Simulation summary

CrHg6 [Fm-3m, No. 225]; BLYP (remark: another spin order may be lower); magnetic moment 3.75 μB per formula unit
Ba3GaO5 [I4/mcm, No. 140]; DFT (r2SCAN); magnetic moment 1.00 μB per formula unit